crystal, symmetry, case, functional, result
KCu2VSe4, "Ama2, No. 40", -, r2SCAN, largest ω_LO among the polar modes 382 1/cm
Ba2CdCu, R3m, on the lattice of Ba2AgCu, PBEsol, lowest optical phonon frequency at Γ (imaginary shown as negative) 50.63 1/cm